DFT results

Within DFT-HSE06, FeYGe$_{2}$O$_{7}$ in C2/m, monoclinic is found to have an optical dielectric constant of 3.66, an index of refraction (n) of 1.91, an optical anisotropy Δn of 0.058, a reflectivity below the band gap of 0.098 and an electronic polarizability volume of 15.3 Å³ per formula unit. DyTb$_{2}$Cs$_{3}$S$_{6}$ in C2/m, monoclinic was studied in r2SCAN+rVV10 (remark: 4f levels left out), where its ΔE$_{hull}$ equals 3 meV/atom and its crystal density equals 5.16 g/cc. Al$_{3}$Co$_{3}$Nb$_{2}$TaLi$_{3}$ in P1, triclinic was studied in DFT-PBEsol, where its formation energy per atom equals -0.19 eV per atom. Within DFT-r2SCAN, SrHf2CoP4 in P21/m is found to have a crystal density of 6.59 g/cc, a formation energy ΔE$_{cp}$ relative to the most competing phases of 152 meV/atom, an E$_{coh}$ of 5.14 eV per atom and a total DOS at the Fermi energy of 0.28 per eV per atom. Within DFT-r2SCAN, Nb3MoCo2 in Fmm2 is found to have a volume-specific absorption cross-section σ$_{abs}$/V of a small sphere in H₂O (400–700 nm) of 9.7 μm²/μm³ and a volume-specific absorption cross-section σ$_{abs}$/V of a small sphere in H₂O (700–1350 nm) of 3.1 μm²/μm³. Within DFT-r2SCAN, a (111)-oriented CuBiO$_{2}$ surface in C2/m, monoclinic (outermost layer O, subsurface O and Bi$_{2}$Cu$_{2}$) is found to have an energy of occupied surface states above the valence band maximum of 0.22 eV and a direction-averaged surface stress (tensile positive) of 1.1 N/m. Within r2SCAN+U, monoclinic CoF8H2Na2 in #12 is found to have a ΔE$_{hull}$ of 0.0 meV/atom and a crystal density of 3.13 g/cc. CaMg3Se4 in P4/mmm was studied in r2SCAN+rVV10, where its formation energy per atom equals -1.65 eV per atom. CsNiF3 in R-3m was studied in r2SCAN+U, where its rate of change of the top mode's frequency with pressure equals 14.0 cm-1/GPa, its mode Grüneisen parameter γ of the highest optical phonon equals 1.50, its smallest Gruneisen parameter of phonon modes at 50 cm-1 and above equals 0.04 and its bulk modulus B equals 50 GPa. Hole transport in BiNdBa$_{2}$O$_{6}$ in C2/m, monoclinic was studied in DFT-HSE06, where its Seebeck coefficient S at T = 600 K and doping concentration 1e+18 cm⁻³ equals 824 μV K⁻¹, its Seebeck coefficient S at T = 600 K and doping concentration 1e+19 cm⁻³ equals 626 μV K⁻¹, its Seebeck coefficient S at T = 600 K and doping concentration 1e+20 cm⁻³ equals 428 μV K⁻¹ and its Seebeck coefficient S at T = 600 K and doping concentration 1e+21 cm⁻³ equals 236 μV K⁻¹. Within r2SCAN+rVV10, InLaBa$_{2}$S$_{5}$ in Cmc2$_{1}$, orthorhombic is found to have a ΔE$_{hull}$ of 24 meV/atom, an E$_{coh}$ of 5.02 eV per atom and a crystal density of 4.61 g/cc. Within DFT-r2SCAN, Al2GaN2As in P3m1 is found to have a volume per atom of 13.8 A^3/atom.